Calculated properties

Crystal, Symmetry, Case, Functional, Remark, Result
C4H16Cl2N8NiS4, I4, -, r2SCAN+rVV10, -, electron mass (in the ab plane) 39 m_e
Ag2InAlSe4, I-4, -, r²SCAN, -, lowest optical phonon at the zone centre (negative if imaginary) 25.38 cm⁻¹; mean lattice thermal conductivity at 300 K 0.811 W/(m K); lattice thermal conductivity across the c axis at 300 K 0.845 W/(m K); mean lattice thermal conductivity at 300 K with a single isotope of each element 0.812 W/(m K)
CoAl6Si2, P31m, "neutral V_Si, 27 atoms per supercell", vdW-DF2, -, density of states within about 0.4 eV of the Fermi level 0.324 states/eV per atom
SrScMg2, P4/mmm, -, r²SCAN, -, quadrupole coupling size (Sc) 12.7 MHz; highest NQR line (Sc) 2.73 MHz; field gradient Vzz (Mg) -0.08 ×10²¹ V/m²; field gradient's asymmetry (Mg) 0.00; quadrupole coupling size (Mg) 0.378 MHz; highest NQR line (Mg) 0.113 MHz
Sc2TaIr5B2, P4/mbm, -, r²SCAN, -, plasma frequency 4.59 eV; rms Fermi velocity 6.39 ×10⁵ m/s; resistivity times mean free path 15.6 ×10⁻¹⁶ Ω m²; lowest plasma frequency 1.11 eV; highest plasma frequency 7.79 eV; resistivity times mean free path along best axis 5.59 ×10⁻¹⁶ Ω m²
Tl3PrPm2Te6, C2/m, -, r2SCAN+rVV10, 4f levels left out, energy above hull 0.0 meV/atom; density 7.01 g/cm³; formation energy with spin-orbit coupling -1.216 eV/atom
rock-salt ScSe, Fm-3m, -, r2SCAN with the coupling to phonons, -, "Sommerfeld coefficient γ in r2SCAN, with any correction for spin-orbit coupling 6.94 mJ/(mol K²)"
Y2Ti4Al3N3, C2/c, -, r²SCAN, -, shear modulus 104 GPa; Young's modulus 250 GPa; Poisson ratio 0.20; density 4.59 g/cm³; hydrostatic bulk modulus 139 GPa; universal anisotropy index 0.05
InSbO3, R3m, -, r²SCAN, doubtful, hole mass (harmonic mean over directions) 1.939 m_e
B13As3, P1, -, diffusion Monte Carlo on cohesion (with LDA's fixed nodes), -, cohesive energy by diffusion Monte Carlo 5.59 eV per atom
monoclinic Gd2WO6, -, -, r²SCAN, -, elastic constant (C46) 12.2 GPa
Nb5Fe4Pd, C2/m, -, "r2SCAN, at 300 K with vibrations", -, volume at 300 K with vibrations by r2SCAN 15.28 Å³ per atom
BaAl4Se7, Pc, -, r2SCAN+rVV10 and r2SCAN, signs depend on the cell's orientation, piezoelectric stress coefficient (e31) -0.02 C/m²; piezoelectric stress coefficient (e32) -0.18 C/m²; piezoelectric stress coefficient (e33) 0.23 C/m²; piezoelectric stress coefficient (e35) 0.33 C/m²
NaMo6Br13, P-1, -, r2SCAN+U+rVV10, -, energy above hull 278 meV/atom; density 4.92 g/cm³
C8H8O14P2Sn4, P21/c, -, r2SCAN+rVV10, -, elastic constant (C46) 5.0 GPa
Pt5AgSi, P4/mmm, -, LDA+SOC, -, formation energy -0.25 eV per atom
Ba2Sr3Ag4, P21/c, -, r²SCAN, -, states at the Fermi level 0.64 per eV per atom
Sr2ZnO3, Pnma, "N on O's site, site 4c at 0.02 0.25 0.4", r2SCAN with HSE06 band edges, -, unpaired electrons (charge +1) 2; unpaired electrons (charge 0) 1; unpaired electrons (charge -1) 0.00
Lu2Sc2N2O3, Cm, -, OFR2, doubtful: it includes the strain energy of another functional's geometry, energy of mixing from Lu4N2O3 and Sc4N2O3 in the C2/m structure 11.84 meV/atom
Sc2MnGeSi, C2/m, -, r²SCAN, -, mean spins with what they induce (Mn) 2.8 μB
ZrWRh6, P4/mmm, -, r²SCAN, -, mean Bader charge (Zr) 1.75 e; mean Bader charge (W) 1.12 e; mean Bader charge (Rh) -0.48 e
Ra2YbPuO6, Fm-3m, -, r2SCAN+U, -, "electrons per atom (filled shells, Yb 5d) 1.4; band centre from the valence band top (filled shells, Yb 5d) -3.07 eV; electrons per atom (filled shells, Yb 4f) 13; band centre from the valence band top (filled shells, Yb 4f) -1.40 eV; electrons per atom (filled shells, Pu 6d) 1.7; band centre from the valence band top (filled shells, Pu 6d) -3.30 eV"
GaO, P41212, electrons in the conduction band, r2SCAN with spin–orbit coupling, -, highest power factor over relaxation time (300 K) 17 ×10¹⁰ W/(m K² s); highest power factor over relaxation time (600 K) 41 ×10¹⁰ W/(m K² s); highest power factor over relaxation time (900 K) 56 ×10¹⁰ W/(m K² s)
Mg2CdZn2O5, I-4m2, -, MS-PBEl, -, hole mass (harmonic mean over directions) 0.959 m_e